| compound | symmetry | system | functional | remark | result |
|---|---|---|---|---|---|
| monoclinic C18F12 | #15 | - | HSE06+D3 | doubtful: it relaxed to a cell whose proportions differ from the given one's by over 8% | calculated E_g 3.32 eV |
| monoclinic Ni2As2O7 | #12 | P = 15 GPa | LDA+U | - | total magnetic moment per atom 0.36 Bohr magnetons per atom |
| monoclinic Sc2S3 | #11 | - | DFT-r2SCAN | - | volume per atom 21.8 Å3/atom |
| La2CuS4 | P21/c | electrons | r2SCAN with spin–orbit coupling | - | peak τ-scaled power factor σS²/τ at 300 K 10 ×10¹⁰ W/(m K² s); peak τ-scaled power factor σS²/τ at 600 K 14 ×10¹⁰ W/(m K² s); peak τ-scaled power factor σS²/τ at 900 K 15 ×10¹⁰ W/(m K² s) |